DFT results

When 4H-BaRuO3 is calculated with r2SCAN, the energy above the hull (EAH) is 0.0 meV/atom, the E_coh per atom is 5.42 eV atom⁻¹, the density of states at the Fermi level is 0.33 per eV per atom, the Sommerfeld constant without mass enhancement is 3.90 mJ/(mol K²) and the mass per unit volume is 6.97 g/cc. When the Sc-Au-Zn compound Sc3Au2Zn7 (R-3m) is calculated with r2SCAN, the energy above the hull (EAH) is 64 meV/atom, the E_coh per atom is 2.85 eV atom⁻¹, the density of states at the Fermi level is 0.66 per eV per atom, the Sommerfeld constant without mass enhancement is 18.7 mJ/(mol K²), the mass per unit volume is 8.16 g/cc and the E_form (SOC) is -0.418 eV atom⁻¹. We ran r2SCAN on the barium zirconium tantalum sulfide Ba2ZrTaS6 (P21/c) and found that its energy above the hull (EAH) is 38 meV/atom, its E_coh per atom is 5.46 eV atom⁻¹, its density of states at the Fermi level is 0.22 per eV per atom, its Sommerfeld constant without mass enhancement is 5.2 mJ/(mol K²), its mass per unit volume is 5.11 g/cc and its E_form (SOC) is -1.918 eV atom⁻¹. We ran r2SCAN on the Ba-Y-Mg compound BaY2Mg3 (P4/mmm) and found that its energy above the hull (EAH) is 35 meV/atom, its E_coh per atom is 2.63 eV atom⁻¹, its density of states at the Fermi level is 1.01 per eV per atom, its Sommerfeld constant without mass enhancement is 14.22 mJ/(mol K²) and its mass per unit volume is 3.39 g/cc. We ran r2SCAN on the Sc-Co-Au compound Sc8CoAu2 (C2/m) and found that its energy above the hull (EAH) is 8 meV/atom, its E_coh per atom is 4.42 eV atom⁻¹, its density of states at the Fermi level is 0.49 per eV per atom, its Sommerfeld constant without mass enhancement is 12.8 mJ/(mol K²), its mass per unit volume is 5.87 g/cc and its E_form (SOC) is -0.458 eV atom⁻¹. We ran r2SCAN on Sc6PdAs2S3 (C2/m) and found that its energy above the hull (EAH) is 71 meV/atom, its E_coh per atom is 5.26 eV atom⁻¹, its density of states at the Fermi level is 0.46 per eV per atom, its Sommerfeld constant without mass enhancement is 13.0 mJ/(mol K²) and its mass per unit volume is 4.52 g/cc. We ran r2SCAN on Y4Rh (Pm) and found that its energy above the hull (EAH) is 27 meV/atom, its E_coh per atom is 4.77 eV atom⁻¹, its density of states at the Fermi level is 0.95 per eV per atom, its Sommerfeld constant without mass enhancement is 11.20 mJ/(mol K²) and its mass per unit volume is 5.25 g/cc. We ran r2SCAN on Mg3Pt3Zn2 (Immm) and found that its energy above the hull (EAH) is 18 meV/atom, its E_coh per atom is 3.86 eV atom⁻¹, its density of states at the Fermi level is 0.25 per eV per atom, its Sommerfeld constant without mass enhancement is 4.80 mJ/(mol K²), its mass per unit volume is 10.78 g/cc and its E_form (SOC) is -0.694 eV atom⁻¹. When BaPd2Au (R-3m) is calculated with r2SCAN, the energy above the hull (EAH) is 59 meV/atom, the E_coh per atom is 3.98 eV atom⁻¹, the density of states at the Fermi level is 0.31 per eV per atom, the Sommerfeld constant without mass enhancement is 2.92 mJ/(mol K²), the mass per unit volume is 9.19 g/cc and the E_form (SOC) is -0.569 eV atom⁻¹. We ran r2SCAN on the hafnium copper oxide Hf4Cu2O (Fd-3m) and found that its energy above the hull (EAH) is 12 meV/atom, its E_coh per atom is 6.08 eV atom⁻¹, its density of states at the Fermi level is 0.59 per eV per atom, its Sommerfeld constant without mass enhancement is 9.66 mJ/(mol K²), its mass per unit volume is 12.79 g/cc and its E_form (SOC) is -0.926 eV atom⁻¹. When Sm10Au3As8O10 (I4/m) is calculated with r2SCAN (remark: 4f levels left out), the energy above the hull (EAH) is 0.0 meV/atom, the density of states at the Fermi level is 0.05 per eV per atom, the Sommerfeld constant without mass enhancement is 3.7 mJ/(mol K²), the mass per unit volume is 7.90 g/cc and the E_form (SOC) is -2.440 eV atom⁻¹. We ran r2SCAN on Y2Rh3Al9 (Cmcm) and found that its energy above the hull (EAH) is 0.0 meV/atom, its E_coh per atom is 4.96 eV atom⁻¹, its density of states at the Fermi level is 0.33 per eV per atom, its Sommerfeld constant without mass enhancement is 10.9 mJ/(mol K²) and its mass per unit volume is 5.23 g/cc. We ran r2SCAN on the Ti-Nb compound TiNb10 (C2/m) and found that its energy above the hull (EAH) is 12 meV/atom, its E_coh per atom is 6.26 eV atom⁻¹, its density of states at the Fermi level is 1.44 per eV per atom, its Sommerfeld constant without mass enhancement is 37.4 mJ/(mol K²) and its mass per unit volume is 8.22 g/cc. When the La-Y-Co compound LaYCo4 (Pmmm) is calculated with r2SCAN, the energy above the hull (EAH) is 71 meV/atom, the E_coh per atom is 4.53 eV atom⁻¹, the density of states at the Fermi level is 0.28 per eV per atom, the Sommerfeld constant without mass enhancement is 3.90 mJ/(mol K²) and the mass per unit volume is 6.87 g/cc. We ran r2SCAN on Sr2Pd3Al4Ge (P-4m2) and found that its energy above the hull (EAH) is 114 meV/atom, its E_coh per atom is 4.09 eV atom⁻¹, its density of states at the Fermi level is 0.51 per eV per atom, its Sommerfeld constant without mass enhancement is 11.9 mJ/(mol K²) and its mass per unit volume is 5.53 g/cc. When the Ho-Co-In compound Ho8CoIn3 (P63mc) is calculated with r2SCAN, the energy above the hull (EAH) is 0.0 meV/atom, the density of states at the Fermi level is 0.08 per eV per atom, the Sommerfeld constant without mass enhancement is 2.2 mJ/(mol K²), the mass per unit volume is 9.02 g/cc and the non-4f contribution to the total magnetic moment is 0.00 μB per formula unit. When Rb2ScTe3O12 (R-3m) is calculated with r2SCAN, the energy above the hull (EAH) is 6 meV/atom, the E_coh per atom is 4.19 eV atom⁻¹, the density of states at the Fermi level is 0.30 per eV per atom, the Sommerfeld constant without mass enhancement is 12.8 mJ/(mol K²), the mass per unit volume is 4.81 g/cc and the E_form (SOC) is -1.595 eV atom⁻¹. We ran r2SCAN on the Ag-Zn-Al compound Ag5ZnAl6 (C2/m) and found that its energy above the hull (EAH) is 33 meV/atom, its E_coh per atom is 3.12 eV atom⁻¹, its density of states at the Fermi level is 0.32 per eV per atom, its Sommerfeld constant without mass enhancement is 9.0 mJ/(mol K²) and its mass per unit volume is 6.52 g/cc. When CsSr(CO3)2 (C2/c) is calculated with r2SCAN, the energy above the hull (EAH) is 70 meV/atom, the E_coh per atom is 5.43 eV atom⁻¹, the density of states at the Fermi level is 0.45 per eV per atom, the Sommerfeld constant without mass enhancement is 10.7 mJ/(mol K²) and the mass per unit volume is 3.37 g/cc. When V4CoIr5 (P4/mmm) is calculated with r2SCAN, the energy above the hull (EAH) is 99 meV/atom, the E_coh per atom is 6.34 eV atom⁻¹, the density of states at the Fermi level is 0.97 per eV per atom, the Sommerfeld constant without mass enhancement is 22.9 mJ/(mol K²), the mass per unit volume is 15.06 g/cc and the E_form (SOC) is -0.436 eV atom⁻¹. We ran r2SCAN on Ba8Au3In2 (Cmmm) and found that its energy above the hull (EAH) is 61 meV/atom, its E_coh per atom is 2.93 eV atom⁻¹, its density of states at the Fermi level is 0.98 per eV per atom, its Sommerfeld constant without mass enhancement is 30.2 mJ/(mol K²), its mass per unit volume is 5.76 g/cc and its E_form (SOC) is -0.520 eV atom⁻¹. When the calcium bismuth oxide CaBi3O6 (R-3) is calculated with r2SCAN, the energy above the hull (EAH) is 93 meV/atom, the E_coh per atom is 4.15 eV atom⁻¹, the density of states at the Fermi level is 0.25 per eV per atom, the Sommerfeld constant without mass enhancement is 5.9 mJ/(mol K²), the mass per unit volume is 7.90 g/cc and the E_form (SOC) is -1.419 eV atom⁻¹. We ran r2SCAN on the Zr-Ta-Rh compound Zr6TaRh5 (Immm) and found that its energy above the hull (EAH) is 75 meV/atom, its E_coh per atom is 6.43 eV atom⁻¹, its density of states at the Fermi level is 0.76 per eV per atom, its Sommerfeld constant without mass enhancement is 21.6 mJ/(mol K²), its mass per unit volume is 9.58 g/cc and its E_form (SOC) is -0.652 eV atom⁻¹. We ran r²SCAN+rVV10 on the thallium chromium neptunium selenide Tl3CrNp3Se8 (R-3m) and found that its energy above the hull (EAH) is 56 meV/atom, its E_coh per atom is 4.34 eV atom⁻¹, its density of states at the Fermi level is 0.17 per eV per atom, its Sommerfeld constant without mass enhancement is 6.0 mJ/(mol K²), its mass per unit volume is 7.44 g/cc and its E_form (SOC) is -1.144 eV atom⁻¹. We ran r2SCAN on the Co-Zn compound CoZn3 (I4/mmm) and found that its energy above the hull (EAH) is 39 meV/atom, its E_coh per atom is 2.31 eV atom⁻¹, its density of states at the Fermi level is 0.14 per eV per atom, its Sommerfeld constant without mass enhancement is 1.28 mJ/(mol K²) and its mass per unit volume is 8.37 g/cc. We ran r2SCAN on Zr3Cu (Cmcm) and found that its energy above the hull (EAH) is 44 meV/atom, its E_coh per atom is 5.29 eV atom⁻¹, its density of states at the Fermi level is 1.11 per eV per atom, its Sommerfeld constant without mass enhancement is 10.52 mJ/(mol K²) and its mass per unit volume is 6.85 g/cc. We ran r2SCAN on the lanthanum nickel germanide La3Ni4Ge2 (C2/m) and found that its energy above the hull (EAH) is 64 meV/atom, its E_coh per atom is 4.78 eV atom⁻¹, its density of states at the Fermi level is 0.77 per eV per atom, its Sommerfeld constant without mass enhancement is 16.20 mJ/(mol K²) and its mass per unit volume is 7.16 g/cc. When the Fe-Zr-Al compound Fe2ZrAl (Pmma) is calculated with r2SCAN, the energy above the hull (EAH) is 72 meV/atom, the E_coh per atom is 4.90 eV atom⁻¹, the density of states at the Fermi level is 0.59 per eV per atom, the Sommerfeld constant without mass enhancement is 5.56 mJ/(mol K²) and the mass per unit volume is 6.18 g/cc. We ran r²SCAN+rVV10 on TiNb2Te2Se4 (Cm) and found that its energy above the hull (EAH) is 100 meV/atom, its E_coh per atom is 4.69 eV atom⁻¹, its density of states at the Fermi level is 0.38 per eV per atom, its Sommerfeld constant without mass enhancement is 8.10 mJ/(mol K²), its mass per unit volume is 6.15 g/cc and its E_form (SOC) is -0.882 eV atom⁻¹. When V3Ni4Pt (I4/mmm) is calculated with r2SCAN, the energy above the hull (EAH) is 101 meV/atom, the E_coh per atom is 5.03 eV atom⁻¹, the density of states at the Fermi level is 0.91 per eV per atom, the Sommerfeld constant without mass enhancement is 17.12 mJ/(mol K²), the mass per unit volume is 10.1 g/cc and the E_form (SOC) is -0.244 eV atom⁻¹. When the lanthanum manganese silicide La3Mn4Si4 (I-43m) is calculated with r2SCAN, the energy above the hull (EAH) is 93 meV/atom, the E_coh per atom is 4.47 eV atom⁻¹, the density of states at the Fermi level is 0.47 per eV per atom, the Sommerfeld constant without mass enhancement is 12.1 mJ/(mol K²) and the mass per unit volume is 5.49 g/cc. We ran r2SCAN on the Fe-Pd-Bi compound FePd15Bi4 (P4/mmm) and found that its energy above the hull (EAH) is 20 meV/atom, its E_coh per atom is 3.97 eV atom⁻¹, its density of states at the Fermi level is 0.54 per eV per atom, its Sommerfeld constant without mass enhancement is 25.6 mJ/(mol K²), its mass per unit volume is 12.39 g/cc and its E_form (SOC) is -0.161 eV atom⁻¹.